formula	symmetry	functional	result
LaBrCl2	Pm	PBE	conventional cell volume 231.8 Å³; number of formula units Z 2; volume per atom 28.98 Å³
Bi3Sn3Cu2La10	P-62m	r2SCAN+rVV10	cell volume V (Z = 1) 557.1 Å³
AgY2Si3	Fmmm	r2SCAN	conventional cell volume 953.3 Å³; number of atoms in the cell 48
SnSi7	R3m	PET-OMat-S (machine-learned potential)	volume of the conventional unit cell (hexagonal axes) 530.1 Å³; number of formula units Z 3; volume per atom 22.09 Å³
Sn3Hg3S2Te4	P4mm	r2SCAN	cell volume (12 atoms) 341.8 Å³
Cu4Pt3Fe	P-1	PBEsol	cell volume (8 atoms) 104.0 Å³
MoSi2-type FeAl2	I4/mmm	r2SCAN	cell volume (6 atoms) 75.60 Å³
Ho3ScS6	R-3	r2SCAN+rVV10	cell volume V (hexagonal axes) 732.3 Å³; number of formula units Z 3